Calculations on ScNbGe (space group Pnma) with r2SCAN (remark: the magnetic order is undecided) yield a largest local moment of 0.18 μ_B, a magnetisation μ$_{0M}$ of 0.12 T, an absolute spin polarisation at the Fermi level of 13 % and a lowest energy among non-FM spin configurations, referenced to FM of 3 meV per magnetic atom.
With r2SCAN+rVV10, we obtain for Cr$_2$NbO$_5$F (space group P1) a largest local moment of 2.41 μ_B, a magnetisation μ$_{0M}$ of 0.00 T and a lowest energy among non-FM spin configurations, referenced to FM of -5 meV per magnetic atom.
Calculations on Ba$_2$Co$_2$O$_5$ (space group Cc) with r2SCAN yield a largest local moment of 2.64 μ_B, a magnetisation μ$_{0M}$ of 0.00 T and a lowest energy among non-FM spin configurations, referenced to FM of -218 meV per magnetic atom.